r2SCAN+rVV10 run on Fm-3m ThP(100) on Cmce Ba5Sb4(100) finished: smallest cross-interface atomic separation = 2.95 Å, interface dipole potential step ΔV = -1.02 eV
HSE06 run on Zr2N [P42/mnm] finished: lowest optical phonon frequency at Γ (imaginary shown as negative) = 54.57 cm^-1
r2SCAN run on HfTiAu2 [P4mm] finished: lowest optical phonon frequency at Γ (imaginary shown as negative) = 96.25 cm^-1
r2SCAN+rVV10 run on KBaInAs2 [C2/m] finished: E_hull = 52 meV atom⁻¹, E_coh = 3.22 eV per atom, volumetric mass density = 4.37 g/cm^3
HSE06 run on Tl2Sn2S5 [C2/c] finished: electronic part of the relative permittivity (ε_el) = 6.94, n = 2.63, optical anisotropy Δn = 0.201, sub-gap reflectivity R = 0.202, high-frequency polarizability α_∞ = 37.1 Å³ per formula unit
HSE06+SOC run on Na2B12H12 [P21/c], electrons finished: Seebeck coefficient at room temperature and a carrier concentration of 1e+18 cm⁻³ = -418 μV/K, Seebeck coefficient at room temperature and a carrier concentration of 1e+19 cm⁻³ = -226 μV/K, Seebeck coefficient at room temperature and a carrier concentration of 1e+20 cm⁻³ = -75 μV/K
r2SCAN+rVV10 run on scheelite-type KReO4 finished: volumetric mass density = 4.91 g/cm^3, formation energy ΔE_cp relative to the most competing phases = -206 meV atom⁻¹, E_coh = 5.40 eV per atom; vs measured: density = 4.68 g/cm³ (tetragonal)
r2SCAN with HSE06 band edges run on MoO3 [Pna21], Cu_i (remark: further charges may be stable) finished: transition level ε(+3/+2) measured from the VBM = 1.40 eV, transition level ε(+2/+1) measured from the VBM = 2.39 eV, transition level ε(+2/+1) measured down from the CBM = 0.69 eV